{"formula": "Hf₅Zr₆N₁₅", "sg": "C2/m", "xc": "DFT (r2SCAN)", "conventional cell volume (52 atoms) [Å³]": 701.0}
{"formula": "1T-titanium(IV) sulfide", "xc": "r2SCAN+rVV10", "conventional cell volume [Å³]": 57.73, "number of formula units Z": 1}
{"formula": "GaAl₂As₃", "sg": "I4̄m2", "xc": "DFT (r2SCAN)", "conventional cell volume (Z = 2) [Å³]": 274.0, "volume per atom [Å³]": 22.84}
{"formula": "RbTlAu₂Te₂", "sg": "C2/m", "xc": "DFT (r2SCAN)", "conventional cell volume [Å³]": 384.5, "number of atoms in the cell": 12}
{"formula": "NaAuTe₂", "sg": "P2₁/c", "xc": "r2SCAN+rVV10", "conventional cell volume (16 atoms) [Å³]": 464.5}
{"formula": "Ti9Cd2Tl2Al2C5", "sg": "R3m", "xc": "DFT (r2SCAN)", "conventional cell volume (hexagonal axes, Z = 3) [Å³]": 895.8}
{"formula": "TiSiSb", "sg": "P4/nmm", "xc": "DFT (LDA)", "conventional cell volume [Å³]": 104.1, "number of formula units Z": 2}
{"formula": "RbHClF", "sg": "Pmn21", "xc": "DFT (r2SCAN)", "conventional cell volume (8 atoms) [Å³]": 181.8, "volume per atom [Å³]": 22.72}
{"formula": "Sr₂HfTiO₆", "sg": "I4/m", "xc": "DFT (LDA)", "conventional cell volume [Å³]": 245.7, "number of atoms in the cell": 20}
{"formula": "zincblende indium(III) antimonide", "xc": "CHGNet 0.3.0 (machine-learned potential)", "conventional cell volume (Z = 4) [Å³]": 293.1}
{"formula": "osbornite (titanium mononitride)", "xc": "r2SCAN+rVV10", "conventional cell volume (Z = 4) [Å³]": 75.43}
{"formula": "V₂FePt₃", "sg": "Cmmm", "xc": "DFT (r2SCAN)", "conventional cell volume [Å³]": 170.8, "number of atoms in the cell": 12}
{"formula": "NaNbO₂", "sg": "R3m", "xc": "DFT (r2SCAN)", "conventional cell volume (hexagonal axes, 12 atoms) [Å³]": 131.9}
{"formula": "Ba₂Bi₂Se₇", "sg": "Imma", "xc": "DFT-PBEsol", "conventional cell volume (Z = 4) [Å³]": 1385}
{"formula": "perovskite YRuO₃", "xc": "DFT-PBEsol", "conventional cell volume [Å³]": 223.2, "number of formula units Z": 4}
{"formula": "NaLiRaSnSe₄", "sg": "I4̄", "xc": "DFT (r2SCAN)", "conventional cell volume [Å³]": 471.4, "number of atoms in the cell": 16}
{"formula": "CsCl-type LaAg", "sg": "Pm-3m", "xc": "AM05", "conventional cell volume [Å³]": 53.24, "number of atoms in the cell": 2, "volume per atom [Å³]": 26.62}
{"formula": "Mo₅RuRhAl", "sg": "Pmm2", "xc": "hybrid DFT (HSE06)", "conventional cell volume [Å³]": 117.6, "number of formula units Z": 1}
{"formula": "VBiO₅", "sg": "C2/c", "xc": "DFT (r2SCAN)", "conventional cell volume (Z = 4) [Å³]": 439.6, "volume per atom [Å³]": 15.70}
{"formula": "ReSTe", "sg": "F4̄3m", "xc": "DFT-PBEsol", "conventional cell volume (Z = 16) [Å³]": 1009}
{"formula": "ZrNbCGa", "sg": "P3̄m1", "xc": "DFT (LDA)", "conventional cell volume [Å³]": 121.0, "number of atoms in the cell": 8}
{"formula": "La3RhNi2Sn3", "sg": "P-62m", "xc": "DFT-PBEsol", "conventional cell volume [Å³]": 195.6, "number of formula units Z": 1}
{"formula": "CdBiS₂Br", "sg": "C2/m", "xc": "PET-OMAD-S (machine-learned potential)", "conventional cell volume (20 atoms) [Å³]": 485.5}
{"formula": "YFe₃", "sg": "R3̄m", "xc": "DFT-PBE", "conventional cell volume (hexagonal axes) [Å³]": 544.2, "number of formula units Z": 9, "volume per atom [Å³]": 15.12}